Simulation summary

| Formula | System | Functional | Remark | Standard deviation over sites of the transition level above valence band (+2/+1) [eV] | Standard deviation over sites of the transition level above valence band (+1/0) [eV] | Standard deviation over sites of the transition level above valence band (0/-1) [eV] | Standard deviation over sites of the transition level above valence band (-1/-2) [eV] | Standard deviation over sites of the transition level above valence band (+2/0) [eV] | Standard deviation over sites of the transition level above valence band (+1/-1) [eV] |
|---|---|---|---|---|---|---|---|---|---|
| Al₂SiO₅ glass | O-site C (CO) | DFT-HSE06 | this method failed its lab check; a learned potential made the glass; HSE06 spreads holes too much in silica | 0.48 | 0.47 | 0.62 | 0.64 | 0.21 | 0.43 |